Calculations on La8RhGa2 in C2/m with r2SCAN yield a V$_{zz}$ at the Rh nucleus of -4.00 ×10²¹ V/m², an EFG asymmetry parameter η at the Rh site of 0.32, a V$_{zz}$ at the Ga nucleus of -3.14 ×10²¹ V/m², an EFG asymmetry parameter η at the Ga site of 0.81, an absolute value of the nuclear quadrupole coupling constant of gallium of 13.0 MHz and a highest ν$_{NQR}$(Ga) of 7.16 MHz.
With r²SCAN+U, we obtain for Ti$_{4}$O$_{6}$NF in No. 8 a density of 4.11 g/cm³ and a decomposition energy ΔE$_{d}$ (compound minus competing phases) of 24 meV per atom.
With r2SCAN, we obtain for a (001) slab of RuIn$_{3}$ in No. 136 (terminated by half a plane of In over RuIn) an electron work function of 4.44 eV.
With r2SCAN, we obtain for CdSiN2 in Pna21 an average phonon frequency of the Cd atoms of 130 cm^-1, an average phonon frequency of the Si atoms of 517 cm^-1 and an average phonon frequency of the N atoms of 605 cm^-1.
Calculations on Ti5Ga in P-62m with r2SCAN yield a L* value of 80, a CIE 1976 a* coordinate of 2, a yellowness (b*) of 0.00 and a C* (CIELAB color) of 2.
With r2SCAN, we obtain for Sc$_{5}$Co$_{2}$Al$_{4}$ in No. 55 an orbital-resolved DOS at E$_{F}$ for Sc 3d (eV⁻¹ per Sc atom) of 0.49, an orbital-resolved DOS at E$_{F}$ for Co 3d (eV⁻¹ per Co atom) of 0.40 and an orbital-resolved DOS at E$_{F}$ for Al 3p (eV⁻¹ per Al atom) of 0.31.
With r2SCAN, we obtain for Ru2Pt3 in R-3m a DOS at E$_{F}$ with SOC of 1.02 per eV per atom and a cohesive energy including spin-orbit coupling of 5.53 eV/atom.
With HSE06, we obtain for the (Zn$_{\mathrm{Si}}$ + Zn$_{\mathrm{Si}}$) complex in silicon (remark: another spin is within 0.1 eV) a defect magnetic moment μ in the q = 0 state of 2 μ_B.
Calculations on Nb4GaGe in P4/mcc with r2SCAN yield a volume of 17.0 Å³/atom.
With r2SCAN, we obtain for AgCuIrF$_{6}$ in No. 102 an Ag atomic magnetic moment μ(Ag) of 0.07 μ_B, a Cu atomic magnetic moment μ(Cu) of 0.56 μ_B and an Ir atomic magnetic moment μ(Ir) of 0.13 μ_B.
Calculations on 99Ru Mössbauer spectroscopy of Hf$_{5}$Ru$_{6}$In in No. 71 with r2SCAN yield an average isomer shift relative to Ru metal of -0.22 mm/s.
With r²SCAN+rVV10 shifted to the HSE06 gap, we obtain for PbOsBr$_{6}$ in No. 15 a long-wavelength limit of the optical refractive index n$_{∞}$ of 2.52, an electronic part of the relative permittivity (ε$_{el}$) of 6.34, a refractive index n (λ = 589 nm) of 2.97, a zero-frequency electronic birefringence Δn(0) of 0.161, a 589 nm birefringence of 0.817 and a photon energy at which the direct absorption coefficient reaches 1 μm⁻¹ of 1.57 eV.